Computed values

Compound  Symmetry  System  Theory  Remark  Result
ScZrBi  I4/mmm  Ta substituting for Zr, 1 in 10  optB88-vdW  doubtful: it includes the strain energy of another functional's geometry  energy of substitution 0.98 eV
KH₂S₃  P1̄, triclinic  -  r2SCAN+rVV10  -  net magnetization 0.00 μB/atom
orthorhombic perovskite PrRhO₃  -  -  r2SCAN meta-GGA  -  average frequency weighted by the Pr partial VDOS 141 1/cm; average frequency weighted by the Rh partial VDOS 235 1/cm; average frequency weighted by the O partial VDOS 423 1/cm
CsGd(SO₄)₂  R32, rhombohedral  -  r2SCAN meta-GGA  -  mean Bader basin volume V_Bader of Cs 37.0 Å^3; mean Bader basin volume V_Bader of Gd 15.4 Å^3; mean Bader basin volume V_Bader of S 3.5 Å^3; mean Bader basin volume V_Bader of O 17.5 Å^3
SnGe₂Br₆  C2/m, monoclinic  -  r2SCAN+rVV10  without LO-TO splitting  ω_max(Γ) 183 1/cm
CsPb₂VBr₈  P1̄, triclinic  -  r2SCAN+U+rVV10  -  net magnetization 0.00 μB/atom
YHfF₇  P2₁, monoclinic  holes in the valence band  HSE06 with spin–orbit coupling  The holes are so heavy that they may hop rather than move in bands, which the calculation assumes  maximum power factor per unit relaxation time (PF/τ) at 300 K 3.5 ×10¹⁰ W/(m K² s); maximum power factor per unit relaxation time (PF/τ) at 600 K 3.3 ×10¹⁰ W/(m K² s); maximum power factor per unit relaxation time (PF/τ) at 900 K 3.9 ×10¹⁰ W/(m K² s)
La₂CrPd₃As₄  P4̄m2, tetragonal  -  r2SCAN meta-GGA  -  theoretical band gap 0.00 eV
LaSnBi  Cmcm, orthorhombic  -  r2SCAN+rVV10  -  D(EF) with spin-orbit interaction 0.35 per eV per atom
Cs2Mg(SCN)4·2H2O  C2/c  -  r2SCAN+rVV10 and r2SCAN  -  band center of the strongest IR absorption 2125 1/cm; infrared intensity IIR of the strongest IR-active phonon 2023 km/mol; infrared intensity sum 10345 km/mol; wavenumber of the highest-lying longitudinal polar phonon 3741 1/cm
Bi₃InSe₆  P2₁/m, monoclinic  bromine dopant on a selenium site (site 2 of 6), on 1 of 24 sublattice sites  r2SCAN meta-GGA  doubtful  energy of substitution -0.40 eV
ZrMoSe  P4/nmm, tetragonal  -  r2SCAN meta-GGA  -  density ρ 7.33 g/cc; decomposition energy (negative if stable) 212 meV atom⁻¹; cohesive energy per atom 5.44 eV atom⁻¹; electronic density of states at the Fermi level N(EF) 0.32 per eV per atom
La₂NSeF  C2/m, monoclinic  holes in the valence band  r2SCAN with spin–orbit coupling  -  thermopower at 900 K for a doping level of 1e+18 cm⁻³ 775 uV/K; thermopower at 900 K for a doping level of 1e+19 cm⁻³ 576 uV/K; thermopower at 900 K for a doping level of 1e+20 cm⁻³ 378 uV/K; thermopower at 900 K for a doping level of 1e+21 cm⁻³ 180 uV/K
TiTaN  Pnma  (010) surface, ending in TiTaN over TiTaN  r2SCAN meta-GGA  -  work function φ 4.07 eV
Pd₃Zn₂Al  P3̄m1, trigonal  -  r2SCAN meta-GGA  -  color coordinate L* 81; colour parameter a* 8; colour coordinate b* 21; CIELAB chroma C* 22
MnPd₂Pb  Fm3̄m, cubic  biaxially strained by +2.4% in the (001) plane  LAK  -  electronic density of states near the Fermi level (within about 0.2 eV) 0.427 states/eV per atom; average electron speed at the Fermi level 7.165 10⁵ m/s; spin polarisation in the vicinity of the Fermi level -11.18 %; maximum site-projected spin moment 4.325 μB; average in-plane normal stress (+ tensile, − compressive) 0.974 GPa
Cu(NO3)2  Pmn21  -  r2SCAN meta-GGA  -  net magnetization 0.00 μB/atom
C₂H₆Mg  P2₁/c, monoclinic  -  HSE06+D3  -  theoretical minimum direct band gap 4.893 eV
MgIrTlH6  P312  -  r2SCAN meta-GGA  -  formation energy from the elements -0.23 eV atom⁻¹
YMnAl  Imma, orthorhombic  -  r2SCAN meta-GGA  -  volume per atom 20.1 Å³/atom
LiFeO₃  P1, triclinic  neutral vacant iron site (site 2 of 2), supercell of 30 atoms  DFT (PBEsol)  not the ground state  theoretical electronic gap between occupied and empty levels 0.000 eV
LuVF7  P21/m  -  r2SCAN+U  -  shortest V–F bond length 1.75 Å; shortest Lu–F bond length 2.12 Å
ordered CuIn₀.₅Al₀.₅SeS  P1, triclinic  n-type conduction  r2SCAN with spin–orbit coupling  The undoped crystal's own electrons and holes change the coefficient by 10 μV/K or more up to 10¹⁸ per cm³ at 900 K, and the second set's often at heavier doping and lower temperature too. Those values hang on the gap, and on giving electrons and holes the same relaxation time. r2SCAN usually makes a gap too narrow. HSE06 gives these bands a gap of 1.71 eV  maximum power factor per unit relaxation time (PF/τ) for Seebeck magnitudes ≥ 100 μV/K at 900 K 7.6 ×10¹⁰ W/(m K² s)
monoclinic Ta₂Se₃(101̄) on a tetragonal Ca₄As₂O(001) substrate  -  -  r2SCAN+rVV10  this method failed a lab check: work of separation  work of separation 0.56 J/m2